First-principles data

When Bi₁₅O₄₈Ti₁₂Y (space group #1) is calculated with DFT-r2SCAN, the closest Ti–O contact distance is 1.74 Å, the closest Bi–O contact distance is 2.19 Å and the closest Y–O contact distance is 2.30 Å.
We ran DFT-r2SCAN on Mn3ZnC (space group Pm-3m) (-2.4% biaxial strain in the (110) plane) and found that its net magnetization is 1.93 Bohr magnetons per atom. In the lab, unstrained Mn3ZnC (perovskite, Pm-3m) shows a saturation moment per atom of 0.948 μB (printed per Mn atom).
We ran DFT-r2SCAN on tetragonal YC2 (space group I4/mmm) and found that its specific surface energy of the easiest face in its most favourable termination is 0.75 J m-2 and its Φ (lowest-energy face, lowest-energy termination) is 2.43 eV.
We ran DFT-r2SCAN on CoZn (space group #123) and found that its average partial charge on cobalt by Bader partitioning is -0.07 e and its average partial charge on zinc by Bader partitioning is 0.07 e.